Simulation summary

orthorhombic BaIr2Si2 (Fddd, orthorhombic)
functional: r2SCAN meta-GGA
wavelength of the dip in reflectivity: 640 nm
reflectance at the dip minimum: 31 %

rhombohedral BaCa2Ag2In2 (R-3m, rhombohedral)
functional: r2SCAN meta-GGA
wavelength of the dip in reflectivity: 440 nm
reflectance at the dip minimum: 35 %

BaAg6In4 (P-6)
functional: r2SCAN meta-GGA
wavelength of the dip in reflectivity: 540 nm
reflectance at the dip minimum: 59 %

Zr2CoCu (P4/mmm)
functional: r2SCAN meta-GGA
wavelength of the dip in reflectivity: 480 nm
reflectance at the dip minimum: 39 %

triclinic Ti2Ta4Nb5 (P-1, triclinic)
functional: r2SCAN meta-GGA
wavelength of the dip in reflectivity: 540 nm
reflectance at the dip minimum: 47 %

tetragonal Ti4Mn3Co (P4/mmm, tetragonal)
functional: r2SCAN meta-GGA
wavelength of the dip in reflectivity: 610 nm
reflectance at the dip minimum: 52 %

cubic Cu4Se3 (Fd-3m, cubic)
functional: r2SCAN meta-GGA
wavelength of the dip in reflectivity: 660 nm
reflectance at the dip minimum: 3 %

YPtCu (P-6m2)
functional: r2SCAN meta-GGA
wavelength of the dip in reflectivity: 700 nm
reflectance at the dip minimum: 46 %